Li2CdPb in Fm-3m
functional: PBEsol
unit cell volume: 308.0 Å³
number of atoms in the cell: 16
volume per atom: 19.25 Å³

SiBiTe3 in R-3
functional: LDA
cell volume V (hexagonal axes, 30 atoms): 953.9 Å³

BaSr2Zr3O9 in P-3m1
functional: rigid-ion Morse (force field)
unit-cell volume (15 atoms): 217.7 Å³

V2NbTa2C5 in Immm
functional: MACE-MPA-0 (machine-learned potential)
unit cell volume (Z = 2): 209.3 Å³

Ba5SnS6 in C2/m
functional: HSE06
unit cell volume: 756.3 Å³
number of atoms in the cell: 24

Li3TaSSe3 in R3m
functional: PET-MAD-S 1.6+D3(BJ) (machine-learned potential)
unit cell volume (hexagonal axes): 682.6 Å³
number of atoms in the cell: 24

Rb3K2OsO6 in C2/m
functional: r²SCAN
unit cell volume: 425.5 Å³
number of formula units Z: 2
volume per atom: 17.73 Å³

AgPF4 in P4/mmm
functional: SevenNet-l3i5 (machine-learned potential)
unit cell volume (6 atoms): 77.50 Å³

MgSnAs2 in R3m
functional: PBEsol
volume of the conventional unit cell (hexagonal axes): 330.3 Å³
number of formula units Z: 3

Mg5GaSn in P4/mmm
functional: OFR2
conventional cell volume: 150.0 Å³
number of atoms in the cell: 7

Ni2MnGa in Fm-3m
functional: OFR2
unit cell volume (Z = 4): 187.8 Å³

In2Ga2AsSb3 in P3m1
functional: r²SCAN
unit cell volume: 243.9 Å³
number of formula units Z: 1

Mg4CuSe5 in I4/mmm
functional: PBEsol
conventional cell volume: 388.6 Å³
number of atoms in the cell: 20

NaBi4O6I in P6/mmm
functional: PBEsol
cell volume V (Z = 1): 298.2 Å³
volume per atom: 24.85 Å³

Al2Te2S in P2_1/c
functional: r2SCAN+rVV10
cell volume V (Z = 4): 575.0 Å³

beta-Ga2O3 in C2/m
functional: PBEsol
conventional cell volume: 211.2 Å³
number of formula units Z: 4

CaPtAl3 in Fmm2
functional: OFR2
conventional cell volume: 387.3 Å³
number of formula units Z: 4

TiNi2Pd in P4/mmm
functional: r²SCAN
unit-cell volume: 50.38 Å³
number of atoms in the cell: 4

MgGa2SnAs4 in I-42m
functional: PBEsol
volume of the conventional unit cell (Z = 2): 399.9 Å³
volume per atom: 24.99 Å³

Ta9Ir in C2/m
functional: SG4
cell volume V: 344.8 Å³
number of atoms in the cell: 20

Ir5Al6 in Immm
functional: r²SCAN
volume of the unit cell: 313.8 Å³
number of formula units Z: 2

Al4Se3S3 in P1
functional: PET-OMAD-S+D3(BJ) (machine-learned potential)
conventional cell volume: 216.9 Å³
number of formula units Z: 1

KLiTaNbO6 in R3
functional: PBEsol
unit cell volume (hexagonal axes): 372.9 Å³
number of formula units Z: 3

BAl3SbAs3 in P3m1
functional: HISS+SOC
cell volume V: 174.7 Å³
number of atoms in the cell: 8